Hg8MoAs7P8 (P1, No. 1) by r²SCAN => cell volume V 603.6 Å³, number of formula units Z 1
NiEu2BaO5 (Immm, No. 71) by GGA-PBEsol => volume of the conventional unit cell 245.4 Å³, number of atoms in the cell 18, volume per atom 13.63 Å³
In3Pd4La2Si (P-4m2, No. 115) by r2SCAN+SOC => unit cell volume (Z = 1) 218.2 Å³
GaAu3ZnSe4 (P1, No. 1) by r2SCAN+rVV10 => cell volume V 217.3 Å³, number of formula units Z 1
zinc-blende TlP by r²SCAN => unit cell volume 220.9 Å³, number of formula units Z 4
Sc2AsS (R-3m, No. 166) by r²SCAN => unit cell volume (hexagonal axes) 229.5 Å³, number of atoms in the cell 12, volume per atom 19.13 Å³
Bi4Sb2Se3 (P-3m1, No. 164) by rVV10 => conventional cell volume 283.9 Å³, number of atoms in the cell 9, volume per atom 31.54 Å³
PdGdP (P6_3/mmc, No. 194) by r²SCAN => cell volume (6 atoms) 115.1 Å³, volume per atom 19.19 Å³
GeI3 (R-3, No. 148) by rev-vdW-DF2 => conventional cell volume (hexagonal axes, Z = 6) 1005 Å³
KSeO2H (P2_1/m, No. 11) by HSE => cell volume V 182.8 Å³, number of formula units Z 2
SrAu4P2 (R-3m) by LDA => volume of the conventional unit cell (hexagonal axes) 396.2 Å³, number of formula units Z 3
Sn2CdPb3S6 (Amm2, No. 38) by r²SCAN => unit-cell volume 606.5 Å³, number of atoms in the cell 24
CaLa3Co3C3 (Pmmm) by r²SCAN => unit cell volume (10 atoms) 202.9 Å³, volume per atom 20.29 Å³
Sr4As2ClBr (P1, No. 1) by GGA-PBEsol (remark: doubtful: it relaxed to a cell whose proportions differ from the given one's by over 8%) => unit cell volume 747.6 Å³, number of atoms in the cell 24
Cu4Pt3Pd4 (C2/m, No. 12) by r²SCAN => unit cell volume 306.7 Å³, number of atoms in the cell 22
Cu4Li3NaO4 (Imm2, No. 44) by GGA-PBEsol => unit cell volume (24 atoms) 295.7 Å³